First-principles data

Compound  Symmetry  Method  Volume-normalised absorption cross-section of a small spherical particle in water over 400–700 nm [μm²/μm³]  Volume-normalised absorption cross-section of a small spherical particle in water over 700–1350 nm [μm²/μm³]
SrNi6Si4  P-6m2  r2SCAN meta-GGA  19  7.1
hexagonal ScRhP  P-62m, #189  r2SCAN meta-GGA  11  5.4
orthorhombic CaAg6Ga6  Immm, #71  r2SCAN meta-GGA  12  2.7
Ca5Ni4  C2/m  r2SCAN meta-GGA  21  6.9
orthorhombic Ag2Au2Ga  Cmcm, #63  r2SCAN meta-GGA  21  2.2
orthorhombic Sc4RhPd2  Cmmm, #65  r2SCAN meta-GGA  24  6.1
NbNi6Te2  I4mm  r2SCAN meta-GGA  13  4.2
monoclinic SrNi3Cu9  C2/m, #12  r2SCAN meta-GGA  19  5.0
tetragonal AgAuZn5  P4/mmm, #123  r2SCAN meta-GGA  9.6  2.0
hexagonal Mo2Fe3Si  P6_3/mmc, #194  r2SCAN meta-GGA  10  3.6
NbNi3  Pmmn  r2SCAN meta-GGA  7.9  3.0
rhombohedral CaSn2Bi2  R-3m, #166  r²SCAN+rVV10  7.0  2.4